{"compound": "film of Mn3Ga(001) on SrTiO3(100)", "method": "r2SCAN+rVV10 with HSE06 band edges", "remark": "this method failed a lab check: a barrier's change between two metals on one substrate", "electron barrier [eV]": 0.39, "hole barrier [eV]": 2.94}
{"compound": "I4/mmm In(001) on P42/mnm MgTa2O6(100)", "method": "r2SCAN+rVV10 with HSE06 band edges", "remark": "this method failed a lab check: a barrier's change between two metals on one substrate", "electron barrier [eV]": 0.274, "hole barrier [eV]": 4.17}
{"compound": "Fe(110) on HfO2(100) (polar orthorhombic hafnia structure)", "method": "r2SCAN+rVV10 with HSE06 band edges", "electron barrier [eV]": 1.89}
{"compound": "O-terminated diamond(001) covered by RhSi", "method": "r2SCAN with HSE06 band edges", "remark": "this method failed its lab check", "electron barrier [eV]": 2.38, "hole barrier [eV]": 2.92}